Simulation summary

Task: estimate the r²SCAN with HSE06 band edges result for a substitutional fluorine impurity at the oxygen site in tetragonal Ta9VO25 (I-4) (8g site at (0.18, 0.78, 0.01), under growth conditions most favorable to the defect) (remark: further charges may be stable).
Answer: formation energy (EF = Eg/2) -0.89 eV

Task: estimate the r²SCAN+rVV10 with HSE06 band edges result for Te vacancy in Ba2YGaTe5 (Cmc21) (site 4a at 0 0.5 0.92, in the growth that favours it most) (remark: further charges may be stable).
Answer: formation energy (EF = Eg/2) 1.17 eV

Q: What does r²SCAN with HSE06 band edges give for Al on Si's site in Ba2Si (Pnma) (in the growth that favours it most)?
A: The formation energy (EF = Eg/2) is 0.49 eV.

Q: What does r²SCAN with HSE06 band edges give for S on O's site in ZrOS (P213) (in the growth that favours it most) (remark: further charges may be stable)?
A: The formation energy (EF = Eg/2) is 1.59 eV.

Q: What does r²SCAN with HSE06 band edges give for a substitutional aluminum impurity at the zirconium site in triclinic ordered Hf0.25Zr0.75O2 (P1) (under growth conditions most conducive to the defect, on the 1a site at (0.53, 1.0, 0.5))?
A: The formation energy (EF = Eg/2) is 1.03 eV.

Task: estimate the r²SCAN with HSE06 band edges result for a substitutional nitrogen impurity at the sulfur site in orthorhombic CuNbS3 (Pnma) (Wyckoff position 4c at (0.28, 0.25, 0.4), growth conditions giving the defect its lowest formation energy) (remark: further charges may be stable).
Answer: formation energy (EF = Eg/2) 2.37 eV

Q: What does r²SCAN with HSE06 band edges give for hydrogen at an interstitial site in orthorhombic La3GaO6 (Cmc2_1) (Δμ at the growth limit of lowest defect ΔHf)?
A: The formation energy (EF = Eg/2) is 0.60 eV.

Q: What does r²SCAN+rVV10 with HSE06 band edges give for a substitutional nitrogen impurity at the selenium site in monoclinic Ag3SbSe2S2 (C2) (Δμ at the growth limit of lowest defect ΔHf)?
A: The formation energy (EF = Eg/2) is 3.75 eV.

Task: estimate the r²SCAN+rVV10 with HSE06 band edges result for a substitutional lithium impurity at the zinc site in tetragonal Ag2ZnSiTe4 (I-4) (Δμ at the growth limit of lowest defect ΔHf).
Answer: formation energy (EF = Eg/2) -0.06 eV

Q: What does r²SCAN with HSE06 band edges give for a calcium vacancy in hexagonal Ca2CuZn2P3 (P6_3/mmc) (Δμ at the growth limit of lowest defect ΔHf) (remark: further charges may be stable)?
A: The formation energy (EF = Eg/2) is 0.20 eV.

Q: What does r²SCAN with HSE06 band edges give for zinc at an interstitial site in Si (Δμ at the growth limit of lowest defect ΔHf) (remark: further charges may be stable)?
A: The formation energy (EF = Eg/2) is 2.43 eV.

Task: estimate the r²SCAN with HSE06 band edges result for hydrogen at an interstitial site in monoclinic Zr(PO4)F (C2/c) (Δμ at the growth limit of lowest defect ΔHf).
Answer: formation energy (EF = Eg/2) 0.66 eV

Q: What does r²SCAN with HSE06 band edges give for F on O's site in Lu2Si2O7 (C2/m) (site 2c at 0 0 0.5, in the growth that favours it most)?
A: The formation energy (EF = Eg/2) is 0.34 eV.

Task: estimate the r²SCAN with HSE06 band edges result for Zn on Cu's site in Cu3PS4 (Pmn21) (site 2a at 0 0.15 0, in the growth that favours it most).
Answer: formation energy (EF = Eg/2) 1.14 eV

Q: What does r²SCAN with HSE06 band edges give for a nitrogen-on-gallium antisite defect in monoclinic ordered Ga0.75Al0.25N (Cm) (under growth conditions most conducive to the defect, on the 2a site at (0, 0, 0))?
A: The formation energy (EF = Eg/2) is 8.75 eV.

Task: estimate the r²SCAN with HSE06 band edges result for a substitutional carbon impurity at the oxygen site in triclinic Pb5Ti5O14 (P1) (under growth conditions most conducive to the defect, on the 1a site at (0.42, 0.78, 0.89)) (remark: further charges may be stable).
Answer: formation energy (EF = Eg/2) 3.00 eV

Q: What does r²SCAN with HSE06 band edges give for a substitutional antimony impurity at the germanium site in wurtzite-stannite Cu2CdGeSe4 (Δμ at the growth limit of lowest defect ΔHf)?
A: The formation energy (EF = Eg/2) is 1.02 eV.

Q: What does r²SCAN with HSE06 band edges give for a substitutional nitrogen impurity at the oxygen site in monoclinic Bi10Mo3O24 (C2) (Wyckoff position 4c at (0.18, 0.14, 0.84), growth conditions giving the defect its lowest formation energy) (remark: further charges may be stable)?
A: The formation energy (EF = Eg/2) is 2.38 eV.

Task: estimate the r²SCAN with HSE06 band edges result for P on Si's site in Y4Si2O7S3 (I41/amd) (in the growth that favours it most).
Answer: formation energy (EF = Eg/2) 1.02 eV

Task: estimate the r²SCAN+rVV10 with HSE06 band edges result for a substitutional carbon impurity at the phosphorus site in hexagonal ordered Sr0.5Ca0.5P (P-62m) (Wyckoff site 4h, x = 1/3, y = 2/3, z = 0.31, optimal growth conditions for forming this defect).
Answer: formation energy (EF = Eg/2) 3.15 eV

Task: estimate the r²SCAN with HSE06 band edges result for Ge vacancy in BaCu2GeS4 (P3121) (in the growth that favours it most).
Answer: formation energy (EF = Eg/2) 2.43 eV

Task: estimate the r²SCAN with HSE06 band edges result for a substitutional aluminum impurity at the magnesium site in orthorhombic ordered Mg0.5Zn0.5O (Pmc2_1) (Δμ at the growth limit of lowest defect ΔHf) (remark: further charges may be stable).
Answer: formation energy (EF = Eg/2) -1.08 eV

Q: What does r²SCAN+rVV10 with HSE06 band edges give for a silver vacancy in monoclinic ordered AgGaTe1.5Se0.5 (C2) (Δμ at the growth limit of lowest defect ΔHf)?
A: The formation energy (EF = Eg/2) is 0.02 eV.

Q: What does r²SCAN+rVV10 with HSE06 band edges give for a cadmium vacancy in monoclinic Ag2CdSnSe3S (Cm) (Δμ at the growth limit of lowest defect ΔHf)?
A: The formation energy (EF = Eg/2) is 1.42 eV.